Simulation summary

| crystal | symmetry | functional | result |
|---|---|---|---|
| La2RuAlO6 | Fm-3m, No. 225 | LDA | volume of the unit cell 442.2 Å³; number of atoms in the cell 40 |
| SbP4O12 | C2/c, No. 15 | r²SCAN | volume of the unit cell (Z = 4) 909.2 Å³ |
| CsBi2 | Fd-3m, No. 227 | LDA | volume of the unit cell 866.7 Å³; number of formula units Z 8 |
| TiNiGa | P-62m, No. 189 | r²SCAN | volume of the unit cell (Z = 3) 122.6 Å³; volume per atom 13.62 Å³ |
| CsCl-type TmCd | Pm-3m, No. 221 | r²SCAN+rVV10 | volume of the unit cell (2 atoms) 48.52 Å³ |
| Cd2ZnS3 | Imm2, No. 44 | PBE | volume of the unit cell (12 atoms) 286.9 Å³ |
| PbZr2GeO8 | I-42m | r²SCAN | volume of the unit cell (Z = 2) 273.8 Å³ |
| Cs5P5Se12 | P-4, No. 81 | PBE0 | volume of the unit cell 1571 Å³; number of formula units Z 2 |